Simulation summary

triclinic CsTcHBr6 (P-1, #2) by r2SCAN+rVV10 shifted to the HSE06 gap => calculated absorption onset relative to the band gap 0.06 eV, direct absorption onset at α = 10 μm⁻¹ 2.82 eV, 589 nm absorption coefficient due to k-conserving transitions 0.00 per μm, ideal solar conversion efficiency of a 0.5 micron thick PV cell without phonon-assisted absorption 11.6 %
rhombohedral Ba3W2O9 (R-3c, #167), oxygen self-interstitial (O_i), at the defect's most favorable μ limit by r2SCAN with HSE06 band edges (remark: further charges may be stable) => formation energy for EF in the middle of the band gap 2.55 eV
MgCoCr4O8 (I-4m2) by HSE06 => high-frequency dielectric constant 4.32, refractive index 2.08, linear birefringence 0.003, electronic zero-frequency reflectivity R(0) 0.123, electronic part of the polarisability (αel) 18.2 Å³ per formula unit
monoclinic Na2YTiS4 (P2/m, #10) by r2SCAN => V/N 21 Å³/atom
baddeleyite-type HfO2, fluorine–niobium defect pair (F_O–Nb_Hf) by HSE06 => μ_spin(q = +2) 0 μB, μ_spin(q = +1) 1 μB, μ_spin(q = 0) 2 μB
orthorhombic ZnBeTe2 (Pmn2_1, #31), beryllium self-interstitial (Be_i) by r2SCAN+rVV10 with HSE06 band edges => no. of unpaired electrons for defect charge +2 0.00, no. of unpaired electrons for defect charge +1 1, no. of unpaired electrons for defect charge 0 0.00, no. of unpaired electrons for defect charge -1 1, no. of unpaired electrons for defect charge -2 0.00
monoclinic Li2MnFe(BO3)2 (Cc, #9) by HSE06 => calculated energy gap 3.8 eV
Hf2Ni2Zn (P4/mbm) by r2SCAN (remark: metallic, and in good metals electrons carry most of the heat) => Pugh's ductility index (B/G) 2.83, vl 4.40 km s⁻¹, transverse sound velocity 2.16 km s⁻¹, average acoustic velocity 2.42 km s⁻¹, ΘD 289 K, minimum lattice thermal conductivity 0.78 W/mK
B1 InN, P = 1 GPa by PBEsol (remark: doubtful: the gap is so narrow that the bands may be crossed or inverted) => calculated minimum vertical band gap 0.903 eV; vs lab value: InN (P63mc) at ambient pressure: band gap = 0.7 eV (300 K, direct)
Ba3Nb2S7 (I4/mmm) by r2SCAN+rVV10 => bare plasma frequency ωpl 2.99 eV, square root of the mean-square Fermi velocity 6.15 ×10⁵ m/s, interconnect figure of merit ρλ 34.4 ×10⁻¹⁶ Ω m², minimum plasma frequency 0.41 eV, maximum plasma frequency 3.65 eV, resistivity scaling figure of merit ρλ for the best axis 23.1 ×10⁻¹⁶ Ω m²
tetragonal Ti4FeCo5 (P4/mmm, #123) by r2SCAN => ratio of absorption cross-section to particle volume for a small sphere suspended in water at wavelengths of 400 to 700 nm 8.3 μm²/μm³, ratio of absorption cross-section to particle volume for a small sphere suspended in water at wavelengths of 700 to 1350 nm 4.9 μm²/μm³
monoclinic CsAu(SeO4)2 (C2/m, #12) by r2SCAN => elastic modulus c44 12.7 GPa, elastic modulus c55 8.6 GPa, elastic modulus c66 14.2 GPa, elastic modulus c15 0.5 GPa, elastic modulus c25 7.3 GPa, elastic modulus c35 2.4 GPa